AlCa3Na3Sb4 in P63mc, evaluated at temperature T = 300 K by r2SCAN+rVV10 → lattice thermal conductivity within one 100 nm grain (a) 0.70 W/(m K), lattice thermal conductivity within one 100 nm grain (b) 0.70 W/(m K), lattice thermal conductivity within one 100 nm grain (c) 0.75 W/(m K)
BeMgSe2 in Cm, evaluated at temperature T = 300 K by r2SCAN → lattice thermal conductivity within one 100 nm grain (a) 7.5 W/(m K), lattice thermal conductivity within one 100 nm grain (b) 12 W/(m K), lattice thermal conductivity within one 100 nm grain (c) 7.8 W/(m K)
La4SiO8 in Pnma, at 300 K by r2SCAN → lattice thermal conductivity within one 100 nm grain (a) 1.3 W/(m K), lattice thermal conductivity within one 100 nm grain (b) 1.9 W/(m K), lattice thermal conductivity within one 100 nm grain (c) 2.3 W/(m K)
BaMg2Sb2 in I4/mmm, at 300 K by r2SCAN+rVV10 → lattice thermal conductivity within one 100 nm grain (a) 2.2 W/(m K), lattice thermal conductivity within one 100 nm grain (b) 2.2 W/(m K), lattice thermal conductivity within one 100 nm grain (c) 0.90 W/(m K)
ZrTeSeS in P21/m, at 300 K by r2SCAN+rVV10 → lattice thermal conductivity within one 100 nm grain (a) 3.3 W/(m K), lattice thermal conductivity within one 100 nm grain (b) 4.6 W/(m K), lattice thermal conductivity within one 100 nm grain (c) 0.73 W/(m K)
CuMgCoO4 in Imma, at 600 K by r2SCAN+U → lattice thermal conductivity within one 100 nm grain (a) 10 W/(m K), lattice thermal conductivity within one 100 nm grain (b) 9.8 W/(m K), lattice thermal conductivity within one 100 nm grain (c) 9.5 W/(m K)
Al2SrBa2As4 in C2/m, evaluated at temperature T = 300 K by r2SCAN+rVV10 → lattice thermal conductivity within one 100 nm grain (a) 1.4 W/(m K), lattice thermal conductivity within one 100 nm grain (b) 3.0 W/(m K), lattice thermal conductivity within one 100 nm grain (c) 1.2 W/(m K)
RuCa2K3O6 in C2/m, evaluated at temperature T = 300 K by r2SCAN → lattice thermal conductivity within one 100 nm grain (a) 4.4 W/(m K), lattice thermal conductivity within one 100 nm grain (b) 3.8 W/(m K), lattice thermal conductivity within one 100 nm grain (c) 3.4 W/(m K)
gamma-manganese tetraphosphide, evaluated at temperature T = 600 K by r2SCAN → lattice thermal conductivity within one 100 nm grain (a) 14 W/(m K), lattice thermal conductivity within one 100 nm grain (b) 11 W/(m K), lattice thermal conductivity within one 100 nm grain (c) 10 W/(m K)
Ho2O2S (holmium oxysulfide) in P-3m1, evaluated at temperature T = 600 K by r2SCAN → lattice thermal conductivity within one 100 nm grain (a) 6.0 W/(m K), lattice thermal conductivity within one 100 nm grain (b) 6.0 W/(m K), lattice thermal conductivity within one 100 nm grain (c) 3.1 W/(m K)
Y3O2F5 in Pnma, evaluated at temperature T = 300 K by r2SCAN → lattice thermal conductivity within one 100 nm grain (a) 3.2 W/(m K), lattice thermal conductivity within one 100 nm grain (b) 1.7 W/(m K), lattice thermal conductivity within one 100 nm grain (c) 2.4 W/(m K)
SnBeAg2Se4 in I-4, evaluated at temperature T = 300 K by r2SCAN+rVV10 → lattice thermal conductivity within one 100 nm grain (a) 0.65 W/(m K), lattice thermal conductivity within one 100 nm grain (b) 0.65 W/(m K), lattice thermal conductivity within one 100 nm grain (c) 0.48 W/(m K)